First-principles data

derived from AFQMC on cohesion (with the RPA's size correction) predicts that rock-salt CaTe has a correlation part of the cohesive energy of 1.16 eV/atom.
r²SCAN predicts that LaYPd2Ga2 in P-3m1, No. 164 has a spectral position of the reflectivity minimum of 450 nm and a reflectivity at the dip of 36 %.
r²SCAN predicts that a (010)-oriented surface of Y2IrO6 in P2_1/c, No. 14 (terminated by O over O and Y) has an out-of-plane displacement of outer oxygen atoms (positive away from the slab centre) of -0.10 angstrom.
r²SCAN predicts that BaRh2Ga2 in I4/mmm, No. 139 has a resistivity–mean free path product along the worst axis of 35.2 ×10⁻¹⁶ Ω m².
r²SCAN gives CaMg30NbO32 in P4/mmm, No. 123 a calcium electric field gradient (V_zz) of -3.21 ×10²¹ V/m², a calcium electric field gradient (EFG) asymmetry parameter of 0.00, a Ca quadrupolar coupling magnitude of 3.16 MHz, a highest Ca NQR frequency of 0.678 MHz, a niobium electric field gradient (V_zz) of -8.38 ×10²¹ V/m² and a niobium electric field gradient (EFG) asymmetry parameter of 0.00.
r²SCAN predicts that MgCu2P4 in Fddd, No. 70 has an E_above_hull of 70 meV atom⁻¹, a cohesive energy per atom of 3.54 eV/atom and a mass density of 3.94 g/cm^3.
MS1 gives Hf2N2O in I4/mmm, No. 139 an average volume per atom of 17 Å³ per atom.
r2SCAN+D3(BJ)-ATM gives the (010) surface of NbPdSi in Pnma (5.6 Å film) a surface formation energy of 2.7 J m-2.
r²SCAN predicts that Mg9Ag11In4 in Cmmm has a ⟨q_Bader⟩(Mg) of 1.54 e, a ⟨q_Bader⟩(Ag) of -1.18 e and a ⟨q_Bader⟩(In) of -0.21 e.
r²SCAN predicts that LaPdGa2 in R-3m, No. 166 has a Pd quadrupolar coupling magnitude of 24.5 MHz, a highest Pd NQR frequency of 7.34 MHz, a gallium electric field gradient (V_zz) of 1.27 ×10²¹ V/m², a gallium electric field gradient (EFG) asymmetry parameter of 0.00, a Ga quadrupolar coupling magnitude of 5.23 MHz and a highest Ga NQR frequency of 2.62 MHz.
r2SCAN+U shifted to the HSE06 gap gives Li2MnO2F in P-1, No. 2 a direct absorption onset at α = 1 μm⁻¹ of 3.52 eV, a computed onset energy in excess of the band gap E_g of 0.06 eV, a direct absorption onset at α = 10 μm⁻¹ of 5.14 eV, a direct absorption coefficient at 589 nm of 0.00 per μm and an ideal solar cell efficiency for a 0.5 μm thick absorber with direct absorption only of 1.2 %.
r²SCAN gives MgHfCuIn in P4mm, No. 99 a net spin magnetic moment including spin–orbit interaction of 0.26 μB per formula unit.